DFT results

Rb2K2BeAs2 (space group R-3m), at 300 K by r2SCAN+rVV10 => lattice thermal conductivity (k_L) 1.1 W/m·K, lattice contribution to thermal conductivity in the isotopically pure limit 1.1 W/m·K, polycrystalline lattice thermal conductivity (100 nm grain size) 0.91 W/m·K, thermal diffusivity of the lattice 0.99 mm²/s, volumetric specific heat at constant volume 1.08 MJ/(m³ K), heat-capacity-weighted relative anharmonic linewidth (% of phonon frequency) 3.2